Simulation summary

## ZrGa₂ [Cmmm, orthorhombic]
MACE-MPA-0 (machine-learned potential) results
unit cell volume (Z = 4): 216.1 Å³

## LiFeSe₂ [I4₁/amd, tetragonal]
PBEsol results
unit cell volume (16 atoms): 270.0 Å³
volume per atom: 16.87 Å³

## WMo₃S₈ [P-6m2, hexagonal]
rVV10 results
unit-cell volume: 222.6 Å³
number of formula units Z: 1

## TaMoCSi [R3m, rhombohedral]
r2SCAN results
cell volume V (hexagonal axes): 162.7 Å³
number of atoms in the cell: 12

## BaCa₂Bi₂ [P-3m1, trigonal]
r2SCAN+rVV10 results
unit-cell volume (5 atoms): 200.7 Å³

## CrVO4-type InPO4 [Cmcm]
r2SCAN+rVV10 results
volume of the unit cell: 287.5 Å³
number of formula units Z: 4

## manganese selenide [P4/nmm, tetragonal]
r2SCAN results
cell volume V (Z = 2): 99.00 Å³

## GaAlSSe₂ [Cc, monoclinic]
r2SCAN results
conventional cell volume (Z = 4): 485.1 Å³

## In₂PN [P-4m2, tetragonal]
LAK results
unit cell volume (Z = 1): 84.03 Å³
volume per atom: 21.01 Å³

## NbFeCo [Imma, orthorhombic]
r2SCAN results
conventional cell volume: 161.5 Å³
number of atoms in the cell: 12
volume per atom: 13.46 Å³

## LiScRhP [F-43m]
PET-MAD-S 1.6 (machine-learned potential) results
unit cell volume (Z = 4): 224.8 Å³

## NbWMo₂Ge₈ [Pmmm, orthorhombic]
PBE+rVV10L results
volume of the unit cell (12 atoms): 187.7 Å³
volume per atom: 15.64 Å³

## SrAgSeF [P4/nmm, tetragonal]
r2SCAN+rVV10 results
unit-cell volume: 158.2 Å³
number of formula units Z: 2

## MnPt₃Ni₁₂ [P4/mmm, tetragonal]
r2SCAN results
volume of the conventional unit cell (Z = 1): 187.8 Å³
volume per atom: 11.74 Å³

## Ca₂Pd [P-62m, hexagonal]
PET-OMat-S (machine-learned potential) results
unit cell volume: 247.7 Å³
number of atoms in the cell: 9
volume per atom: 27.53 Å³

## Mg12Zn2AlGa [P4/mmm]
r2SCAN results
conventional cell volume: 319.3 Å³
number of formula units Z: 1